Computed values

| Compound | Space group | Theory | Reflectance at 450 nm [%] | Reflectance at 550 nm [%] | Reflectance at 633 nm [%] | Reflectance at 650 nm [%] |
|---|---|---|---|---|---|---|
| orthorhombic BaAuAl₂ | Cmcm | r²SCAN | 43 | 45 | 48 | 48 |
| monoclinic Y₂Pd₃Si₂ | C2/m | r²SCAN | 46 | 48 | 50 | 51 |
| tetragonal ordered Ta₀.₅Nb₀.₅Mn | P4/mmm | r²SCAN | 62 | 63 | 60 | 60 |
| tetragonal Rh₃Al | I4/mmm | r²SCAN | 63 | 63 | 68 | 69 |